* MgZnMnO4 in Imma: r2SCAN+U rms displacement at 298 K (Mn, a) 0.052 Å, rms displacement at 298 K (Mn, b) 0.058 Å, rms displacement at 298 K (Mn, c) 0.054 Å, rms displacement at 298 K (O, a) 0.065 Å, rms displacement at 298 K (O, b) 0.069 Å, rms displacement at 298 K (O, c) 0.066 Å
* orthorhombic La2Ba2Se5 in Cmce: r2SCAN+rVV10 energy above hull 6 meV/atom, cohesive energy 5.32 eV/atom, density 5.79 g/cm³
* monoclinic lithium aluminum hexahydride in P2_1/c: HSE theoretical band gap 4.45 eV
* α-aluminum oxide in R-3c, aluminum-site hafnium adjacent to aluminum-site magnesium (HfAl–MgAl): PBE0 transition level above valence band (+1/0) 0.74 eV, transition level above valence band (0/-1) 7.61 eV, transition level above valence band (-1/-2) 8.09 eV
* cubic AlVOs2 in Fm-3m: r²SCAN volume 13.5 Å³ per atom
* Sr10Si10O in Immm: HSE theoretical band gap 0.00 eV
* orthorhombic V3N2 in Pmn2_1, (121) facet: r²SCAN surface energy 2.51 J/m²
* MnIrPdAl in I-4m2: r²SCAN volume 14.1 Å³ per atom